{"formula": "Al3Ru4W", "sg": "I4/mmm", "xc": "r2SCAN", "lattice constant a [Å]": 4.263, "lattice constant c [Å]": 12.03, "density [g/cm³]": 10.16, "mean distance to the nearest neighbour [Å]": 2.594, "shortest distance between two atoms [Å]": 2.588}
{"formula": "InSi", "sg": "P-43n", "xc": "r2SCAN", "magnetic moment [μB/atom]": 0.0}
{"formula": "ZrSrP2", "sg": "R-3m", "xc": "r2SCAN", "colour CIELAB (L*)": 69, "colour CIELAB (a*)": -1, "colour CIELAB (b*)": 20, "colour CIELAB (C*)": 20}
{"formula": "InHg2AgS4", "sg": "I-42m", "xc": "r2SCAN", "formation energy [eV/atom]": -0.4}
{"formula": "AlGaSr2S5", "sg": "Cmc21", "xc": "r2SCAN", "hole mass (along a) [m_e]": 0.51, "hole mass (along c) [m_e]": 2.0, "hole mass (along b) [m_e]": 3.1}
{"formula": "GeIrO4", "sg": "Cmmm", "xc": "r2SCAN", "elastic constant (C11) [GPa]": 484, "elastic constant (C12) [GPa]": 30.6, "elastic constant (C13) [GPa]": 256, "elastic constant (C22) [GPa]": 599, "elastic constant (C23) [GPa]": 115, "elastic constant (C33) [GPa]": 542}
{"formula": "ZrMg3", "sg": "Pm-3m", "xc": "r2SCAN", "unscreened plasma energy of free electrons [eV]": 3.33, "lowest plasmon [eV]": 12.56, "sunlight absorbed by an opaque piece [%]": 47, "daylight through a 10 nm film [%]": 35, "mean interband ε2 from 800 to 2500 nm": 27}
{"formula": "PuBiCeO2", "sg": "I4mm", "xc": "r2SCAN", "resistivity times mean free path along worst axis [×10⁻¹⁶ Ω m²]": 81.4, "spin polarisation of current [%]": -50}
{"formula": "RhMg4Ca", "sg": "Pmma", "xc": "r2SCAN", "elastic constant (C11) [GPa]": 58.1, "elastic constant (C12) [GPa]": 36.1, "elastic constant (C13) [GPa]": 29.4, "elastic constant (C22) [GPa]": 69.0, "elastic constant (C23) [GPa]": 31.3, "elastic constant (C33) [GPa]": 67.2}
{"formula": "Cd3SeS2", "sg": "Fdd2", "xc": "r2SCAN+rVV10", "remark": "without LO-TO splitting", "highest zone-center phonon [cm-1]": 294}
{"formula": "W4Al", "sg": "I4/m", "xc": "PBEsol", "density of states within about 0.2 eV of the Fermi level [states/eV per atom]": 0.485}
{"formula": "Sc2AsPO8", "sg": "Amm2", "xc": "revTPSS", "computed band gap [eV]": 3.5}
{"formula": "NiGe4", "sg": "R-3m", "xc": "r2SCAN", "volume [Å³/atom]": 19}
{"formula": "ordered Hg0.5Cd0.5Te", "sg": "I-42d", "xc": "HSE06", "computed least direct gap [eV]": 0.69, "computed band gap with spin-orbit coupling [eV]": 0.39}
{"formula": "Al2CuAgO4", "sg": "P-6m2", "case": "O interstitial (O_i), at the allowed chemical potentials that minimize its formation energy", "xc": "r2SCAN with HSE06 band edges", "formation energy with Fermi level in mid gap [eV]": 3.95}
{"formula": "Ag2AuSiS4", "sg": "I-42m", "case": "(110) surface, ending in half a plane of Ag over S", "xc": "r2SCAN", "outer atoms move out from slab middle (Ag) [Å]": -0.77}